| Formula | Symmetry | Method | Remark | Result |
|---|---|---|---|---|
| orthorhombic NbP3 | #62 | r2SCAN meta-GGA | - | volume of the conventional unit cell 263.8 Å³; number of formula units Z 4; volume per atom 16.49 Å³ |
| bcc Cr | - | r2SCAN meta-GGA | - | cell volume 22.43 Å³; number of atoms in the cell 2; volume per atom 11.21 Å³ |
| hexagonal Mn3Ge | #194 | r2SCAN meta-GGA | doubtful | unit cell volume (8 atoms) 110.6 Å³; volume per atom 13.82 Å³ |
| trigonal InY3Al2N6 | #156 | PET-OMAD-S (machine-learned potential) | - | cell volume V (Z = 1) 179.4 Å³ |
| LaIr4Ge6 | I-42m | r2SCAN meta-GGA | - | conventional cell volume (Z = 2) 400.1 Å³ |
| A-La2O3 | - | MACE-MPA-0+D3(BJ) (machine-learned potential) | - | cell volume V 80.51 Å³; number of formula units Z 1 |
| monoclinic Sc4AsSb2Bi | #10 | DFT (PBEsol) | - | volume of the unit cell 189.4 Å³; number of formula units Z 1; volume per atom 23.67 Å³ |
| monoclinic BaCaGdSbO6 | #15 | r2SCAN meta-GGA | - | unit cell volume 578.4 Å³; number of formula units Z 4; volume per atom 14.46 Å³ |
| NaCl-type GdN | - | DFT (PBEsol) | - | unit cell volume 119.4 Å³; number of atoms in the cell 8 |
| anglesite (PbSO4) | #62 | PBE0 | - | volume of the conventional unit cell (Z = 4) 330.2 Å³; volume per atom 13.76 Å³ |
| Ti4In3 | P6/mmm | HSE12s+SOC | - | unit cell volume 131.8 Å³; number of formula units Z 1 |
| CaSn2Cl6 | P-31m | r2SCAN meta-GGA | - | unit cell volume (Z = 1) 276.9 Å³ |
| hexagonal NbBC | #187 | MS-B86bl | - | volume of the unit cell (Z = 4) 110.9 Å³ |
| TiNiCu2 | F-43m | EAM (force field) | - | volume of the conventional unit cell (Z = 4) 214.1 Å³ |
| rhombohedral In(OH)3 | #148 | BLYP | - | cell volume (hexagonal axes, Z = 12) 819.8 Å³ |
| SrInAlF6 | P312 | r2SCAN meta-GGA | - | unit cell volume (Z = 1) 159.1 Å³ |